compound; space group; functional; result
S₂Se₃Sn₈Te₃; Pmm2, orthorhombic; DFT (PBE); "cell volume 476.3 Å³; number of formula units Z 1"
C₂MoN₃Ti₄; R3m, rhombohedral; PET-MAD-S 1.6 (machine-learned potential); "cell volume V (hexagonal axes, Z = 3) 296.2 Å³; volume per atom 9.873 Å³"
manganese thiochromite; P1̄, triclinic; DFT (PBEsol); unit-cell volume (7 atoms) 109.8 Å³
Co₅Cu₄Ni; P3m1, trigonal; SevenNet-0 (machine-learned potential); "cell volume V (10 atoms) 112.7 Å³; volume per atom 11.27 Å³"